Ag₂BaSiTe₂Se₂ [No. 5] / r2SCAN+rVV10 / electron effective mass: 0.44 m0
C₁₂H₁₂BrPS [No. 2] / r2SCAN+rVV10 / electron effective mass: 7.00 m0